Simulation summary

SbI3F6 (C2)
functional: optB86b-vdW
unit cell volume (20 atoms): 504.6 Å³
volume per atom: 25.23 Å³